Computed values

| Crystal | Symmetry | Theory | Result |
|---|---|---|---|
| Pb2Ca2Sb2Se | I4/mmm | WC | cell volume V (14 atoms) 463.4 Å³ |
| Hf3C | P63/mmc | r2SCAN meta-GGA | cell volume V (8 atoms) 142.7 Å³ |
| ZnSe | R-3m | HSE06+D3 | cell volume V (hexagonal axes) 302.1 Å³; number of atoms in the cell 12 |
| Co3Ni2Ag3 | Cmmm | N12 | cell volume V (Z = 2) 207.1 Å³ |
| Ba4SSe3 | R-3m | r2SCAN meta-GGA | cell volume V (hexagonal axes) 858.0 Å³; number of formula units Z 3 |
| PbCl4 | I-42m | PET-OMat-S+D3(BJ) (machine-learned potential) | cell volume V (10 atoms) 313.8 Å³ |
| zinc-blende Si0.5Ge0.5 | - | DFT (PBE) | cell volume V (8 atoms) 176.5 Å³; volume per atom 22.06 Å³ |
| AsP | P-3m1 | r2SCAN+D3(BJ) | cell volume V 91.82 Å³; number of atoms in the cell 4 |